Simulation summary

With BEEF-vdW, we obtain for Fe2TiO4 (Imma) a cell volume of 310.0 Å³ and a number of formula units Z of 4.
Calculations on Nb3Rh3Pd2 (Immm) with DFT-r2SCAN yield a cell volume (Z = 2) of 245.6 Å³.
With B1WC, we obtain for rhombohedral AuGeP (R3m) a cell volume (hexagonal axes, 9 atoms) of 190.3 Å³ and a volume per atom of 21.15 Å³.
Calculations on monoclinic ZnSiAsP (Cc) with DFT-r2SCAN yield a cell volume of 322.1 Å³ and a number of formula units Z of 4.
Calculations on monoclinic GaCuPd4 (C2/m) with DFT-PBEsol yield a cell volume of 166.9 Å³, a number of atoms in the cell of 12 and a volume per atom of 13.91 Å³.
With DFT-PBEsol, we obtain for K2O6BrCl (R3m) a cell volume (hexagonal axes, 30 atoms) of 503.0 Å³ and a volume per atom of 16.77 Å³.
Calculations on orthorhombic IrNa2N (Cmcm) with DFT-r2SCAN yield a cell volume of 547.5 Å³ and a number of atoms in the cell of 32.
Calculations on hexagonal AlMn2NbC2 (P63/mmc) with DFT-r2SCAN yield a cell volume of 137.5 Å³ and a number of atoms in the cell of 12.